Computed values

Compound & Space group & Method & Plasma frequency ω$_{p}$ [eV] & r.m.s. Fermi speed [×10⁵ m/s] & ρλ [×10⁻¹⁶ Ω m²] & ħω_p,min [eV] & max. plasma freq. [eV] & ρλ product along the best axis [×10⁻¹⁶ Ω m²] \\
\hline
orthorhombic Sr$_{4}$Ni & Cmce, No. 64 & r2SCAN+rVV10 & 1.85 & 2.98 & 46.1 & 1.60 & 2.11 & 36.2 \\
orthorhombic ordered FeGa$_{0.25}$Al$_{0.75}$ & Pmmm, No. 47 & DFT-r2SCAN & 2.09 & 3.11 & 39.0 & 1.98 & 2.19 & 35.6 \\
Mg5Pd3 & I4/mcm & DFT-r2SCAN & 5.75 & 8.03 & 12.7 & 5.56 & 5.84 & 12.4 \\
MnNi5As & P4/mmm & DFT-r2SCAN & 4.32 & 3.58 & 12.0 & 4.06 & 4.78 & 10.5 \\
orthorhombic Mg$_{2}$PdGa$_{3}$ & Pmm2, No. 25 & DFT-r2SCAN & 6.59 & 9.75 & 11.8 & 5.09 & 8.41 & 7.97 \\
tetragonal VRhPdZn & P4mm, No. 99 & DFT-r2SCAN & 3.13 & 3.47 & 18.3 & 2.95 & 3.22 & 16.9 \\
monoclinic Zr$_{3}$In$_{7}$ & C2/m, No. 12 & DFT-r2SCAN & 3.65 & 5.06 & 20.1 & 3.22 & 3.91 & 16.7 \\
orthorhombic Y$_{2}$Fe$_{4}$RhB$_{4}$ & Fmmm, No. 69 & DFT-r2SCAN & 2.32 & 2.52 & 26.5 & 2.07 & 2.69 & 19.8 \\